Computed values

At the r2SCAN+rVV10 level, Ca₃GeCl₈ (R3̄m) shows a field gradient Vzz (Ca) of 1.55 ×10²¹ V/m², a field gradient's asymmetry (Ca) of 0.05, a quadrupole coupling size (Ca) of 1.53 MHz, a highest NQR line (Ca) of 0.327 MHz, a field gradient Vzz (Ge) of 1.57 ×10²¹ V/m² and a field gradient's asymmetry (Ge) of 0.00.
According to r2SCAN with HSE06 band edges, F replacing O in Bi₆MgO₈(SO₄)₂ (C2) (site 2b, x/a = 0, y/b = 0.28, z/c = 0.5) has a transition level above valence band (+1/0) of 3.65 eV, a transition level below conduction band (+1/0) of 0.65 eV, a transition level above valence band (0/-1) of 3.67 eV and a transition level below conduction band (0/-1) of 0.63 eV.
According to r²SCAN, YNiIn₄ (Cmcm) has a colour CIELAB (L*) of 83, a colour CIELAB (a*) of 0.00, a colour CIELAB (b*) of 1 and a colour CIELAB (C*) of 1.
At the HSE level, YbRhIn₅ (P4/mmm) (remark: doubtful) shows a density of states within about 0.4 eV of the Fermi level of 0.327 states/eV per atom.
According to r²SCAN, InAlO₃ (R3̄) has a hole mass (in the ab plane) of 3.5 m_e and a hole mass (along c) of 2.0 m_e.
At the HSE level, K₃PuO₄ (Cmmm) shows a calculated least direct gap of 3.15 eV.
At the r²SCAN level, the SmPd₂Ge₂(103) surface (I4/mmm) (top layer Pd, then Ge) shows an outer atoms move out from slab middle (Pd) of -0.39 Å.
At the GGA-PBEsol level, LaYAl₂O₆ (Imm2) (at a pressure of 6 GPa) shows a volume of 10.2 Å³/atom.
At the HSE12s level, cesium tellurate (I4̄2m) (cell parameters taken from Rb₂TeO₄) shows a calculated band gap of 5.30 eV.
According to r²SCAN, Nb₂AuAl₃ (P6₃/mmc) has a permittivity at 633 nm (ε1) of 9.0 and a permittivity at 633 nm (ε2) of 24.
According to HSE, Ag₂Ga₂GeO₆ (C2/m) (at a pressure of 9 GPa) (remark: without LO-TO splitting) has a highest zone-center phonon of 681 cm-1.
At the r²SCAN level, a configurationally random alloy of Zr₁₋ₓHfₓ (x = 0.25) (P6₃/mmc) shows a volume of 23.2 Å³/atom.
According to HSE, a neutral Zn monovacancy (site 2 of 3) in La₂CuZn₄Al₃ (P4̄m2) (relative to the pure elements, supercell of 30 atoms) (remark: doubtful: it includes the strain energy of another functional's geometry) has a formation energy of 1.33 eV.
At the r2SCAN+U level, NiCrV4O12 (P1) shows an electrons per atom (filled shells, O 2p) of 4.8 and a band centre from the valence band top (filled shells, O 2p) of -4.76 eV.
At the r²SCAN level, Ca₄SiAs (P4/mmm) shows an absorption of a small sphere in water (400 to 700 nm) of 9.3 μm²/μm³ and an absorption of a small sphere in water (700 to 1350 nm) of 2.4 μm²/μm³.
According to r²SCAN, Sc₂TaPt₉ (P4/mmm) has a mean Bader basin volume (Sc) of 9.2 Å³, a mean Bader basin volume (Ta) of 11.6 Å³ and a mean Bader basin volume (Pt) of 17.6 Å³.